Calculated properties

Crystal, Symmetry, Theory, Result
Ir₅Pd₂W, "Fmmm, orthorhombic", PBEsol, volume of the unit cell 457.1 Å³; number of formula units Z 4; volume per atom 14.28 Å³
BaO₈PbTi₃, "Cm, monoclinic", PBEsol, unit cell volume 366.4 Å³; number of formula units Z 2
PdSrTe, "P6̄m2, hexagonal", vdW-DF3-opt1, cell volume (Z = 1) 78.70 Å³
rock-salt EuTe, Fm-3m, vdW-DF2, unit cell volume (Z = 4) 306.2 Å³; volume per atom 38.27 Å³
AgHg₃Zr₄, "I4/mmm, tetragonal", r2SCAN, conventional cell volume (16 atoms) 335.8 Å³
GeSnZr₄, "Imma, orthorhombic", PET-OMat-S (machine-learned potential), unit cell volume 520.8 Å³; number of atoms in the cell 24
AlN₁₅V₁₄, "R3̄m, rhombohedral", r2SCAN, volume of the conventional unit cell (hexagonal axes) 1525 Å³; number of formula units Z 6; volume per atom 8.470 Å³
skutterudite CoAs3, Im-3, optB86b-vdW, unit cell volume (32 atoms) 554.6 Å³